First-principles data

compound & space group & functional & remark & result \\
\hline
Cu₄Se₅S & Pmmn & DFT (r2SCAN) & - & conventional cell volume (20 atoms) 386.0 Å³ \\
Pd₂VTa & P4mm & DFT (r2SCAN) & - & conventional cell volume (Z = 1) 61.10 Å³ \\
Ni₂PdPtSi₄ & Pm & SevenNet-0 (machine-learned potential) & doubtful: it relaxed to a cell whose proportions differ from the given one's by over 8% & conventional cell volume (Z = 1) 109.5 Å³ \\
NaZnAs & P4/nmm & r2SCAN+rVV10 & - & conventional cell volume 118.6 Å³; number of formula units Z 2; volume per atom 19.77 Å³ \\
NaEu2O3 & Immm & DFT (r2SCAN) & - & conventional cell volume (Z = 2) 182.0 Å³ \\
Pr2O2Te & I4/mmm & DFT (PBE) & - & conventional cell volume 221.7 Å³; number of atoms in the cell 10; volume per atom 22.17 Å³ \\
CrMo₂Hf & P2/m & DFT (PBE) & - & conventional cell volume (Z = 1) 64.35 Å³ \\
zinc-blende InP & F-43m & r2SCAN+D4 & - & conventional cell volume 204.1 Å³; number of atoms in the cell 8 \\